Within r2SCAN, Ag4RhF7 [C2/m] is found to have an electron density-of-states effective mass of 2.4 mₑ, an effective DOS Nc (T = 300 K) of 9.3e+19 cm⁻³, an energy of the next conduction band above the lowest one of 0.59 eV, an effective mass (holes) of 4.4 mₑ, a DOS effective mass m*_DOS (holes) of 9.6 mₑ and a valence-band effective DOS at 300 K of 7.5e+20 cm⁻³.
Within r²SCAN+rVV10, NbNi2TeSe [Pnma] is found to have an electric field gradient Vzz at Se of 13.5 ×10²¹ V/m² and an asymmetry parameter of the electric field gradient at Se of 0.02.
Cu3Ge4Y2Zn [P-4m2, #115] was studied in r2SCAN, where its 4d-projected local density of states at the Fermi level per eV per yttrium atom equals 0.37, its 3d-projected local density of states at the Fermi level per eV per copper atom equals 0.093, its 3d-projected local density of states at the Fermi level per eV per zinc atom equals 0.010, its 4s-projected local density of states at the Fermi level per eV per germanium atom equals 0.040 and its 4p-projected local density of states at the Fermi level per eV per germanium atom equals 0.22.
Within r²SCAN+U, Ca2Mn3O8 [C2/m] (at 600 K) is found to have a cubic-to-harmonic force ratio in percent at classical thermal displacements of 19, a four-phonon percentage of the total scattering rate of heat-carrying phonons of 6 and a percentage contribution of tunneling to thermal conductivity of 6.
Ni2PdTe3 [P21/m, #11] was studied in r²SCAN+rVV10, where its optical dielectric constant (real part, 633 nm) equals -7.7 and its imaginary relative permittivity (2nk) at 633 nm equals 12.
Within PET-MAD-S 1.6 (machine-learned potential), HfGaAl [P4/nmm] is found to have a formation energy of -0.44 eV atom⁻¹.
Within HSE06, N3RuSr3 [Cmcm, #63] is found to have a calculated band gap of 0.88 eV.
Within r2SCAN, Mg5In4 [P63/mcm] is found to have a ħω_p of 6.61 eV, an RMS Fermi velocity of 9.92 ×10⁵ m/s, a bulk resistivity × electron mean free path of 11.7 ×10⁻¹⁶ Ω m², a plasma frequency along the direction where it is lowest of 6.39 eV, a plasma frequency along the direction where it is highest of 7.02 eV and a ρ0λ along the best axis of 10.8 ×10⁻¹⁶ Ω m².
Within r²SCAN+rVV10 with HSE06 band edges, N on S's site in Mg2CdSeS2 [Cmc21] is found to have an unpaired electron count at charge +2 of 1, an unpaired electron count at charge +1 of 0.00, an unpaired electron count at charge 0 of 1 and an unpaired electron count at charge -1 of 0.00.
Within PBEsol+DMFT, HfInTi [P4/nmm, #129] (using the ScHfIn cell parameters) is found to have a long-time d-shell moment in the paramagnet (maximum over sites) of 0.316 μB, a max. instantaneous d moment of 1.675 μB and an effective mass enhancement of 1.194.
YIr2Ga2 [I4/mmm] was studied in r2SCAN, where its ρλ along the worst axis equals 18.6 ×10⁻¹⁶ Ω m².
Within r2SCAN, Ir2NbTa [P4/mmm, #123] is found to have a ρλ along the worst axis of 8.76 ×10⁻¹⁶ Ω m².
the interface between a-La0.9Ga0.1O1.5 and SiGe was studied in r²SCAN with hybrid band edges (remark: a learned potential made the glass; this method failed its lab check), where its Ec(insulator) - Ec(semiconductor) equals 2.172 eV and its Ev(semiconductor) - Ev(insulator) equals 2.157 eV.
A H interstitial defect (H_i) in BeMgS2 [I-42d, #122] was studied in DD-RSH-CAM, where its trap level Et − Ev (−/+) equals 2.91 eV and its trap depth Ec − Et (−/+) equals 2.09 eV.
Within r2SCAN, Cs2F4OTe [Cmcm, #63] (remark: without LO-TO splitting) is found to have a highest optical phonon frequency at Γ of 836 cm-1.
Within r²SCAN+rVV10, the cubic SrTiO3 (110)/orthorhombic CsS (011) interface is found to have an interfacial work of separation of 0.47 J/m^2, a shortest nearest-neighbor distance across the interface of 2.80 Å and an interface dipole of 1.62 eV.